Computed values

According to DFT (LDA), HgTeSeS (#12) (remark: doubtful: it includes the strain energy of another functional's geometry) has an enthalpy of mixing ΔH_mix from the C2/m end members HgTeSe₂ and HgTeS₂ of 4.512 meV per atom.